Simulation summary

According to r²SCAN+U, LiScVCl₆ in P3̄1c, #163 has a fully spin-polarised energy range at the top of the valence band of 2.03 eV and a spin splitting between the conduction band edges of 0.07 eV. At the r²SCAN+U level, LiPuO3 in Pnma shows a fully spin-polarised energy range at the top of the valence band of 1.19 eV and a spin splitting between the conduction band edges of 1.01 eV. At the r2SCAN meta-GGA level, Sr2YTcO6 in P21/c shows a fully spin-polarised energy range at the top of the valence band of 1.75 eV and a spin splitting between the conduction band edges of 0.65 eV. At the r²SCAN+U level, MnPO4 in C2/c shows a fully spin-polarised energy range at the top of the valence band of 0.56 eV and a spin splitting between the conduction band edges of 1.90 eV. According to r2SCAN meta-GGA, Ca₁₃Y₆F₄₃ in R3, #146 has a fully spin-polarised energy range at the top of the valence band of 6.31 eV and a spin splitting between the conduction band edges of 0.78 eV. According to r²SCAN+U, K₄PdPu₃O₁₂ in Im3̄m, #229 has a fully spin-polarised energy range at the top of the valence band of 0.68 eV and a spin splitting between the conduction band edges of 0.56 eV. At the r²SCAN+rVV10 level, C20H34N2NiO4P2S4 in P-1 shows a fully spin-polarised energy range at the top of the valence band of 0.66 eV and a spin splitting between the conduction band edges of 0.52 eV. At the r²SCAN+U level, Ac₂CoMnO₆ in Fm3̄m, #225 shows a fully spin-polarised energy range at the top of the valence band of 0.17 eV and a spin splitting between the conduction band edges of 0.82 eV. At the r2SCAN meta-GGA level, EuLuSi4N7 in P63mc shows a fully spin-polarised energy range at the top of the valence band of 2.50 eV and a spin splitting between the conduction band edges of 0.25 eV. At the r2SCAN meta-GGA level, SrScOsO₆ in P312, #149 shows a fully spin-polarised energy range at the top of the valence band of 1.58 eV and a spin splitting between the conduction band edges of 0.25 eV. According to r²SCAN+U, Ni₅ZrO₄(BO₃)₂ in Pmc2₁, #26 has a fully spin-polarised energy range at the top of the valence band of 0.57 eV and a spin splitting between the conduction band edges of 0.06 eV. According to r²SCAN+U, V₄O₉ in C2/m, #12 has a fully spin-polarised energy range at the top of the valence band of 1.85 eV and a spin splitting between the conduction band edges of 0.02 eV. According to r²SCAN+U, MgMn8Si10O30 in P1 has a fully spin-polarised energy range at the top of the valence band of 0.62 eV and a spin splitting between the conduction band edges of 0.03 eV. At the r²SCAN+U level, Na2NiCrF7 in Imma shows a fully spin-polarised energy range at the top of the valence band of 0.13 eV and a spin splitting between the conduction band edges of 0.91 eV. According to r²SCAN+U, PuVF6 in C2/m has a fully spin-polarised energy range at the top of the valence band of 4.23 eV and a spin splitting between the conduction band edges of 1.35 eV. According to r2SCAN meta-GGA, K₃ReClF₆ in P4/mbm, #127 has a fully spin-polarised energy range at the top of the valence band of 2.15 eV and a spin splitting between the conduction band edges of 1.45 eV. At the r²SCAN+rVV10 level, C₁₈H₂₈MnN₆O₂S₂ in P1̄, #2 shows a fully spin-polarised energy range at the top of the valence band of 1.19 eV and a spin splitting between the conduction band edges of 0.25 eV. According to r²SCAN+U, NiB₂S₄O₁₆ in C2/c, #15 has a fully spin-polarised energy range at the top of the valence band of 0.04 eV and a spin splitting between the conduction band edges of 2.49 eV. According to r²SCAN+U, In₂NpBr₄Cl₂ in C2/m, #12 has a fully spin-polarised energy range at the top of the valence band of 0.11 eV and a spin splitting between the conduction band edges of 0.80 eV. According to r²SCAN+U+rVV10, CsGeVCl6 in P312 has a fully spin-polarised energy range at the top of the valence band of 0.51 eV and a spin splitting between the conduction band edges of 1.42 eV. According to r²SCAN+rVV10, C11H10ClCuN3O2 in P-1 has a fully spin-polarised energy range at the top of the valence band of 0.17 eV and a spin splitting between the conduction band edges of 1.55 eV. At the r²SCAN+rVV10 level, CsCdPuTe₃ in Cmcm, #63 shows a fully spin-polarised energy range at the top of the valence band of 0.64 eV and a spin splitting between the conduction band edges of 1.24 eV. According to r²SCAN+rVV10, CrSbSe3 in Pnma has a fully spin-polarised energy range at the top of the valence band of 0.30 eV and a spin splitting between the conduction band edges of 0.30 eV. At the r²SCAN+U level, Tl₂NpO₂F₄ in C2/m, #12 shows a fully spin-polarised energy range at the top of the valence band of 0.11 eV and a spin splitting between the conduction band edges of 0.32 eV. At the r²SCAN+U level, LiVHP₃O₁₀ in P2/c, #13 shows a fully spin-polarised energy range at the top of the valence band of 1.97 eV and a spin splitting between the conduction band edges of 1.25 eV. At the r²SCAN+U level, Ba₂Mn₂F₁₁ in P3₂, #145 shows a fully spin-polarised energy range at the top of the valence band of 0.67 eV and a spin splitting between the conduction band edges of 1.20 eV. According to r2SCAN meta-GGA, CaBi₂InO₆ in R3, #146 has a fully spin-polarised energy range at the top of the valence band of 0.45 eV and a spin splitting between the conduction band edges of 3.09 eV. According to r²SCAN+rVV10, C₂₆H₃₈CuN₄O₈ in P1, #1 has a fully spin-polarised energy range at the top of the valence band of 0.58 eV and a spin splitting between the conduction band edges of 1.79 eV. At the r²SCAN+rVV10 level, PuCl₄ in P2/c, #13 shows a fully spin-polarised energy range at the top of the valence band of 0.54 eV and a spin splitting between the conduction band edges of 1.13 eV. According to r²SCAN+U, ScCrO₄ in C222₁, #20 has a fully spin-polarised energy range at the top of the valence band of 2.11 eV and a spin splitting between the conduction band edges of 1.05 eV. At the r²SCAN+U level, NiWO₄ in C2/m, #12 shows a fully spin-polarised energy range at the top of the valence band of 0.21 eV and a spin splitting between the conduction band edges of 0.28 eV. At the r2SCAN meta-GGA level, K2CuMnS4 in Fddd shows a fully spin-polarised energy range at the top of the valence band of 0.18 eV and a spin splitting between the conduction band edges of 1.00 eV.